Computed values

[rigid-ion Morse (force field)] tetragonal Zn4GeSiO8 (space group I-4, #82): unit-cell volume (28 atoms) = 327.7 Å³
[optPBE-vdW] Zr6PtSe2 (space group P-62m): cell volume V = 184.7 Å³, number of atoms in the cell = 9
[r²SCAN] hexagonal NdPdZn (space group P-62m, #189): volume of the unit cell = 187.5 Å³, number of formula units Z = 3, volume per atom = 20.83 Å³
[r²SCAN] rhombohedral Cr3Co4Zn (space group R-3m, #166): volume of the conventional unit cell (hexagonal axes) = 270.6 Å³, number of atoms in the cell = 24
[SevenNet-0 (machine-learned potential)] orthorhombic Mg2ZnO3 (space group Immm, #71): cell volume V = 117.6 Å³, number of formula units Z = 2
[SevenNet-0 (machine-learned potential)] β-Si3N4: volume of the conventional unit cell = 148.9 Å³, number of atoms in the cell = 14
[r²SCAN] cubic HfMnCoRh (space group F-43m, #216): conventional cell volume (16 atoms) = 237.6 Å³
[vdW-DF2] trigonal ScBi3Sb2Se9 (space group P3m1, #156): conventional cell volume (15 atoms) = 468.6 Å³
[r²SCAN] orthorhombic Sc2Mo3Si4 (space group Pnma, #62): unit cell volume = 559.4 Å³, number of formula units Z = 4
[HSE06] tetragonal LuTi2Ir2 (space group I4/mmm, #139): unit cell volume = 188.1 Å³, number of formula units Z = 2
[PET-MAD-S 1.6 (machine-learned potential)] monoclinic La2Au2CuPt3 (space group Cm, #8): volume of the unit cell (Z = 2) = 327.6 Å³
[r²SCAN] cubic Sc3PdAl2 (space group Fd-3m, #227): volume of the unit cell (Z = 16) = 1847 Å³
[r²SCAN+SOC] TaTiSi (space group I4/mmm): conventional cell volume = 186.5 Å³, number of formula units Z = 4
[r²SCAN] Mg2Zn2S3Se (space group P3m1): cell volume V (8 atoms) = 175.7 Å³, volume per atom = 21.96 Å³
[HSE06] GaScAl2N4 (space group Cm): unit cell volume = 148.9 Å³, number of formula units Z = 2
[r²SCAN] trigonal SnSi3 (space group P-3m1, #164): unit cell volume = 188.0 Å³, number of formula units Z = 2
[rev-vdW-DF2] Pd2Al (space group Pnma): unit-cell volume (12 atoms) = 173.6 Å³
[MACE-MPA-0 (machine-learned potential)] tetragonal Sn2ZrTiO6 (space group P4mm, #99): unit cell volume (10 atoms) = 150.2 Å³
[PET-OMat-S (machine-learned potential)] rhombohedral SrCaO2 (space group R-3m, #166): unit cell volume (hexagonal axes) = 190.3 Å³, number of formula units Z = 3
[BLYP] PbHg3S4 (space group P-43m): cell volume V = 249.4 Å³, number of formula units Z = 1, volume per atom = 31.17 Å³
[PET-OMAD-S (machine-learned potential)] monoclinic GaAl4As5 (space group Cm, #8): cell volume V = 457.5 Å³, number of formula units Z = 2
[r²SCAN+U] trigonal PbNiPuO6 (space group P-31c, #163): volume of the unit cell = 226.8 Å³, number of formula units Z = 2
[SCAN+rVV10] Pt2Au (space group Fd-3m): cell volume (24 atoms) = 393.4 Å³
[BKS (force field)] monoclinic SiO2 (space group C2, #5): unit cell volume = 423.4 Å³, number of atoms in the cell = 24, volume per atom = 17.64 Å³
[r²SCAN+rVV10] orthorhombic Li2AgCuBr4 (space group Pmn21, #31): unit cell volume (Z = 2) = 399.4 Å³, volume per atom = 24.96 Å³
[SevenNet-l3i5 (machine-learned potential)] orthorhombic SrPdIn (space group Pnma, #62): conventional cell volume = 308.2 Å³, number of formula units Z = 4
[PET-OMAD-S+D3(BJ) (machine-learned potential)] anorpiment (As2S3) (space group P-1, #2): unit-cell volume = 425.9 Å³, number of formula units Z = 4
[LDA] rhombohedral Ca2STe (space group R3m, #160): cell volume (hexagonal axes, 12 atoms) = 414.1 Å³
[r²SCAN+D3(BJ)-ATM] monoclinic Zn8S6TeSe (space group Pm, #6): conventional cell volume = 331.5 Å³, number of formula units Z = 1
[LDA] trigonal YIn2N3 (space group P-3m1, #164): unit cell volume = 76.73 Å³, number of atoms in the cell = 6
[r²SCAN] tetragonal Mg2Ir5B2As (space group P4/mbm, #127): unit-cell volume = 261.4 Å³, number of atoms in the cell = 20
[PBEsol] orthorhombic NaFeHf2O6 (space group Amm2, #38) (remark: not the ground state): unit cell volume = 268.7 Å³, number of atoms in the cell = 20